MnPd3Al2 [P4/mmm] by DFT (r2SCAN) => Mn 3d orbital occupancy per atom 5.4, mean energy of the filled manganese 3d states measured from the Fermi level -3.69 eV, Pd 4d orbital occupancy per atom 9.4, mean energy of the filled palladium 4d states measured from the Fermi level -3.98 eV, Al 3p orbital occupancy per atom 2.2, mean energy of the filled aluminum 3p states measured from the Fermi level -4.28 eV
SrCrVO5 [C2/c] by r2SCAN+U (remark: elastically unstable) => elastic tensor component C46 24.6 GPa
Tl2HgBr8 [C2/m] by r2SCAN+rVV10 => distance to the convex hull 53 meV/atom, atomization energy per atom 2.09 eV atom⁻¹, density 5.63 g cm⁻³, SOC-corrected formation energy -0.505 eV atom⁻¹
Ba2SiTe5 [Cm] by r2SCAN+rVV10 => distance to the convex hull 79 meV/atom, atomization energy per atom 3.78 eV atom⁻¹, density 5.07 g cm⁻³, SOC-corrected formation energy -1.051 eV atom⁻¹